Within DFT-r2SCAN, ordered CsCd0.5Zn0.5F3 (space group #225) is found to have a volume of the conventional unit cell (40 atoms) of 656.1 Å³.
L12 Pt3Ni (space group Pm-3m) was studied in SevenNet-l3i5 (machine-learned potential), where its volume of the conventional unit cell (Z = 1) equals 58.33 Å³ and its volume per atom equals 14.58 Å³.